Simulation summary

formula  space group  functional  vibrational entropy (50 K) [J/(mol K)]  vibrational entropy (100 K) [J/(mol K)]  vibrational entropy (200 K) [J/(mol K)]  vibrational entropy (298 K) [J/(mol K)]  vibrational entropy (600 K) [J/(mol K)]  vibrational entropy (1000 K) [J/(mol K)]  experiment
inverse spinel diiron nickel tetraoxide (NiFe2O4)  Imma  r²SCAN+U  4.2  21.7  72.8  120.4  225.4  310.8  NiFe2O4 (Fd-3m): standard entropy = 126 J/(mol K) (298 K)
glaserite-type Na3Fe(PO4)2  -  r²SCAN+U  17  66  174  263  459  624  -
Na2TiF6  P321  r2SCAN meta-GGA  22.5  70.2  160.2  230.4  372.6  484.2  -
schafarzikite-type MgSb2O4  -  r2SCAN meta-GGA  15.4  45.5  103.6  153.3  259.0  344.4  -
MgAs2O6  P63/mcm  r2SCAN meta-GGA  4.5  22.5  74.7  126.9  252.0  359.1  -
iodic anhydride (I2O5)  P21/c  r²SCAN+rVV10  19.6  53.9  116.2  165.9  270.9  356.3  -
stannite CZGeS (Cu2ZnGeS4)  -  r2SCAN meta-GGA  25.6  77.6  169.6  238.4  369.6  470.4  -
BaLa2O4  Fd-3m  r2SCAN meta-GGA  20.3  61.6  139.3  197.4  311.5  399.0  -
MgCdTe2  Pmn21  r²SCAN+rVV10  36.0  77.2  134.8  172.0  240.0  290.8  -
Ba2Cu(PO4)2  C2/m  r2SCAN meta-GGA  26  83  186  269  450  603  -
Mg2CdZn2Se5  Imm2  r²SCAN+rVV10  54  137  270  361  529  655  -
Sn2Sb2Se5  P-3m1  r²SCAN+rVV10  74.7  185.4  326.7  414.0  568.8  683.1  Sn2Sb2Se5 (phase not stated): standard entropy = 396.8 J/(mol K) (298 K, EMF)